Computed values

W-V-Ir compound WVIr2 (P4/mmm, No. 123); r²SCAN; V/N: 14 Å³ per atom
α-Co2Si(001)/hexagonal NbB2(10-11) stack; r²SCAN+rVV10; ideal work of separation: 3.79 J m⁻²; smallest cross-interface atomic separation: 1.96 angstrom; contact potential difference (CPD): 0.243 eV
PICl6 (P-421m, No. 113); M08-SO; computed energy band gap: 6.3 eV
B1 LaBi(100)/tetragonal Mo5Si3(100) stack; r²SCAN+rVV10; ideal work of separation: 2.21 J m⁻²; smallest cross-interface atomic separation: 2.75 angstrom; contact potential difference (CPD): -0.44 eV
Cu2ZrSe2S (C2/m, No. 12); r²SCAN shifted to the HSE06 gap; refractive index along the b axis at 589 nm: 3.40; n(589 nm) at 16° from the a axis: 3.47; 589 nm refractive index for polarization 23° off the c-axis: 3.95
cesium technetium fluoride Cs2TcF6 (P-3m1, No. 164), K-on-Cs substitution (K_{Cs}), doped with 16.7% potassium; MGGAC; electronic DOS in a window of about ±0.4 eV centered on the Fermi energy: 0.933 states/eV per atom
Nb-Zn-In compound Nb3ZnIn2 (P4/mmm, No. 123); r²SCAN; GH: 62.37 GPa; VRH-averaged elastic modulus E: 163.6 GPa; elastic stiffness c11: 282.4 GPa; elastic stiffness c12: 64.37 GPa; elastic stiffness c13: 99.61 GPa; elastic stiffness c33: 212.6 GPa
Sc5RuCu4 (P4/mmm); r²SCAN; DOS at the Fermi level: 0.65 per eV per atom
cesium cerium scandium sulfide Cs3CeSc2S6 (C2/m, No. 12); r²SCAN+rVV10; electric field gradient (EFG) Vzz at scandium nuclei: 0.68 ×10²¹ V/m²; EFG asymmetry parameter η at the Sc site: 0.13; Sc quadrupolar coupling constant CQ (absolute value): 3.62 MHz; highest-frequency Sc NQR line: 0.773 MHz
cesium silver gold selenide CsAgAu2Se2 (C2/m, No. 12); DFT-LDA; formation energy: -0.4 eV per atom
dinickel phosphide (Fm-3m, No. 225); GGA-PBEsol; formation energy: -0.6 eV per atom [expt.: Ni2P (hexagonal, P-62m): formation enthalpy = -184.9 kJ/mol (298 K)]
In4GeS4 (Pa-3, No. 205), (110) facet, top layer half a layer of In2Ge2S2, then In, from the bulk band edges; r²SCAN; surface EA: 4.5 eV
lithium hafnium vanadium oxide Li4HfVO6 (C2, No. 5); r²SCAN+U; 5d-projected electron count per Hf site in the occupied bands: 1.8; occupied Hf 5d band center relative to the valence band maximum: -4.47 eV; 3d-projected electron count per V site in the occupied bands: 2.9; occupied V 3d band center relative to the valence band maximum: -3.59 eV; 2p-projected electron count per O site in the occupied bands: 5.1; occupied O 2p band center relative to the valence band maximum: -3.39 eV
elpasolite Rb2NaCrF6; r²SCAN+U; average atomic basin volume of rubidium from Bader analysis: 23.2 Å³; average atomic basin volume of sodium from Bader analysis: 7.8 Å³; average atomic basin volume of chromium from Bader analysis: 7.4 Å³; average atomic basin volume of fluorine from Bader analysis: 14.4 Å³
C15 LuRh2 (Fd-3m, No. 227); MACE-MPA-0 (a learned potential that was trained on PBE), at its own relaxed structure and not DFT's; formation energy: -0.8 eV per atom
rucklidgeite (PbBi2Te4) (R-3m, No. 166), T = 300 K; r²SCAN+rVV10; phonon thermal conductivity in the a direction inside one 100 nm grain: 1.2 W/(m K); single-grain lattice thermal conductivity κl (b axis, 100 nm grain): 1.2 W/(m K); c-axis κph within one 100 nm crystallite: 0.48 W/(m K)
a-Zr18.18Al18.18O63.64, Mn-on-Zr substitution (Mn_{Zr}), ⟨…⟩ over sites; HSE (remark: this method missed its lab check; a learned potential made the glass; only 1 of 6 sites gave a value); vertical defect level above Ev, charge state 0 to +1: -0.28 eV; vertical transition level (0 → +1), depth below the conduction band minimum: 5.25 eV
trimanganese silicide (P63/mmc, No. 194); GGA-PBEsol (remark: not the ground state); electronic DOS in a window of about ±0.2 eV centered on the Fermi energy: 1.391 states/eV per atom; degree of spin polarisation around EF: 44.25 %; highest spin moment of any atom: 1.307 μB; magnetocrystalline anisotropy energy E_MCA (positive favors an easy axis): -0.134 meV atom⁻¹; uniaxial magnetocrystalline anisotropy constant Ku (positive for easy axis): -1.964 MJ/m³; orbital magnetic moment of the most magnetic element: 0.014 μB [expt.: Mn3Si (DO3, Fm-3m): ordered moment = 1.72 μB (for Mn, B site)]
LT-magnesium nickel hydride; r²SCAN shifted to the HSE06 gap; computed absorption edge offset above Eg: 0.27 eV; optical absorption edge at 10 μm⁻¹ (direct transitions only): 3.19 eV; direct absorption coefficient at 589 nm: 0.00 per μm; ideal solar cell efficiency for a 0.5 μm thick absorber with direct absorption only: 6.8 %
Y2SeS2 (Immm, No. 71); r²SCAN+rVV10 shifted to the HSE06 gap; refractive index at 589 nm for light polarized along a: 2.61; refractive index along the b axis at 589 nm: 2.46; refractive index along the c axis at 589 nm: 2.52
C12H12Cl4N2O2Pu (P-1, No. 2); r²SCAN+rVV10; stiffness coefficient c24: 3.9 GPa; stiffness coefficient c25: -2.3 GPa; stiffness coefficient c26: 2.7 GPa; stiffness coefficient c34: 3.1 GPa; stiffness coefficient c35: -3.6 GPa; stiffness coefficient c36: 2.7 GPa
bismuth indium vanadium oxide BiInV2O8 (P-3m1, No. 164); HSE; electronic contribution to the dielectric constant: 3.94; optical refractive index: 1.99; birefringence magnitude: 0.152; below-bandgap Fresnel reflectance: 0.109; high-frequency polarizability α∞: 21.4 Å³ per formula unit
Ta-Nb-Mn-Ru compound TaNbMnRu (P4mm, No. 99); r²SCAN; net magnetization: 0.0 Bohr magnetons per atom
hafnium cobalt zinc boride Hf2Co5ZnB2 (P4/mbm, No. 127); r²SCAN; density of states at the Fermi energy including spin-orbit interaction: 0.22 per eV per atom; binding energy per atom relative to free atoms (SOC included): 5.35 eV per atom